MoSI [F-43m, No. 216]
functional: HSE06+D3
cell volume V (48 atoms): 1047 Å³

orthorhombic perovskite barium metatitanate
functional: optB88-vdW
cell volume V (10 atoms): 132.6 Å³
volume per atom: 13.26 Å³